Calculations on K2Mg5Sn3 [I4/mmm] with r2SCAN meta-GGA yield a wavelength of the reflectance dip of 460 nm and a reflectance at the dip of 53 %.
With r²SCAN+rVV10, we obtain for PuRb2S4U [P2/m] an electronic density of states at the Fermi level N(E_F) of 0.33 per eV per atom.